[PBEsol+DMFT] Co2Se3 (#11), +1% strain along [001], no Poisson relaxation: electronic specific heat coefficient = 8.525 mJ/(mol K²)
[PBEsol+DMFT] YReFe4 (#216): electronic specific heat coefficient = 103.20 mJ/(mol K²)
[PBEsol+DMFT] ZrV2GaN (#63): electronic specific heat coefficient = 11.515 mJ/(mol K²)
[PBEsol+DMFT] Mo2RhPt (#65), [100], [010] shear strain component = +2.25%: electronic specific heat coefficient = 8.484 mJ/(mol K²)
[PBEsol+DMFT] MoNi7 (#225): electronic specific heat coefficient = 28.992 mJ/(mol K²)
[PBEsol+DMFT] Ru2IrCo3Ni2 (#47): electronic specific heat coefficient = 83.68 mJ/(mol K²)
[PBEsol+DMFT] W3Ni (Pm-3n): electronic specific heat coefficient = 10.912 mJ/(mol K²)
[PBEsol+DMFT] TaMo2S4 (#12), fixed VMo2S4 cell: electronic specific heat coefficient = 8.813 mJ/(mol K²)
[PBEsol+DMFT] TaW5Mo4 (#123), biaxial ε∥ = +3%, (001) plane: electronic specific heat coefficient = 12.68 mJ/(mol K²)
[PBEsol+DMFT] TaNiGe (#62): electronic specific heat coefficient = 3.516 mJ/(mol K²)
[PBEsol+DMFT] TaW2MoP4 (#156): electronic specific heat coefficient = 8.688 mJ/(mol K²)
[PBEsol+DMFT] Nb3C2 (#160): electronic specific heat coefficient = 6.895 mJ/(mol K²)
[PBEsol+DMFT] YFe2S6 (#162): electronic specific heat coefficient = 30.816 mJ/(mol K²)
[PBEsol+DMFT] Co2RhAl3 (#123): electronic specific heat coefficient = 9.750 mJ/(mol K²)
[PBEsol+DMFT] Ni2Si (#59), (010) surface, 5.6 Å slab: electronic specific heat coefficient = 6.483 mJ/(mol K²)
[PBEsol+DMFT] CaFeCoP2 (#119): electronic specific heat coefficient = 9.130 mJ/(mol K²)
[PBEsol+DMFT] Ti3RhCo4Ir4 (#10): electronic specific heat coefficient = 48.79 mJ/(mol K²)
[PBEsol+DMFT] Rh3Sn (#194): electronic specific heat coefficient = 10.092 mJ/(mol K²)
[PBEsol+DMFT] Mo3Rh2Co (#187), P = 4 GPa: electronic specific heat coefficient = 20.862 mJ/(mol K²)
[PBEsol+DMFT] ZrCrSi4C6 (#25), [001] axis strained uniaxially by -1%: electronic specific heat coefficient = 13.57 mJ/(mol K²)
[PBEsol+DMFT] Ta5Rh2 (#139): electronic specific heat coefficient = 17.199 mJ/(mol K²)
[PBEsol+DMFT] MnRuIr4 (#10): electronic specific heat coefficient = 30.840 mJ/(mol K²)
[PBEsol+DMFT] Mg3NbIr4 (#123): electronic specific heat coefficient = 4.136 mJ/(mol K²)
[PBEsol+DMFT] NbGa (#63), biaxial ε∥ = -1.5%, (010) plane: electronic specific heat coefficient = 1.332 mJ/(mol K²)